Formula & Space group & Case & Method & Remark & Result \\
\hline
SrCo₂Ga₃ & Cmcm & - & r²SCAN & - & E_f -0.33 eV per atom \\
monoclinic hafnium(IV) oxide & - & Ti_Hf–Si_Hf pair & HSE & another spin is within 0.1 eV & total magnetization for charge state q = -2 0 μ_B \\
Sc₃IrGa₅ & P6̄2m & - & r²SCAN & - & elastic stiffness constant C11 187 GPa; elastic stiffness constant C12 57.7 GPa; elastic stiffness constant C13 76.7 GPa; elastic stiffness constant C33 199 GPa; elastic stiffness constant C44 86.5 GPa \\
SrZnFe(PO₄)₂ & P1̄ & - & r2SCAN+U & - & slope of Eg versus pressure 10.1 meV/GPa; calculated volume deformation potential of the band gap aV -0.87 eV; calculated dE_g^dir/d ln V -0.91 eV; d ln M/d ln V 0.01; B 86.3 GPa \\